Simulation summary

triclinic C<sub>13</sub>H<sub>18</sub>N<sub>2</sub>O<sub>3</sub>Sn (space group P-1) by DFT (r2SCAN) -> r²SCAN bandgap excluding SOC 2.31 eV
orthorhombic GeSe<sub>3</sub>TeZr (space group Cmc2<sub>1</sub>) by DFT (r2SCAN) -> r²SCAN bandgap excluding SOC 0.96 eV
cubic Br<sub>8</sub>CdK<sub>6</sub> (space group Fm-3m) by DFT (r2SCAN) -> r²SCAN bandgap excluding SOC 4.07 eV
rhombohedral Au<sub>4</sub>CsRb<sub>3</sub> (space group R-3m) by DFT (r2SCAN) -> r²SCAN bandgap excluding SOC 0.75 eV
monoclinic As<sub>2</sub>Ba<sub>6</sub>Cl<sub>3</sub>P (space group C2/m) by DFT (r2SCAN) -> r²SCAN bandgap excluding SOC 1.31 eV
trigonal Cd<sub>2</sub>Cs<sub>3</sub>F<sub>9</sub>Sr (space group P-3m1) by DFT (r2SCAN) -> r²SCAN bandgap excluding SOC 5.15 eV
Cs4Rb2BiAs (space group P-6m2) by DFT (r2SCAN) -> r²SCAN bandgap excluding SOC 0.22 eV
orthorhombic C<sub>10</sub>H<sub>10</sub>Cl<sub>4</sub>N<sub>6</sub>Zn (space group Cmc2<sub>1</sub>) by DFT (r2SCAN) -> r²SCAN bandgap excluding SOC 3.38 eV
tetragonal OS<sub>4</sub>Sr<sub>5</sub> (space group I4) by DFT (r2SCAN) -> r²SCAN bandgap excluding SOC 3.06 eV
monoclinic N<sub>2</sub>OSrTa (space group C2/m) by DFT (r2SCAN) -> r²SCAN bandgap excluding SOC 2.32 eV
orthorhombic O<sub>4</sub>Rb<sub>5</sub>Sc (space group Pmmn) by DFT (r2SCAN) -> r²SCAN bandgap excluding SOC 2.22 eV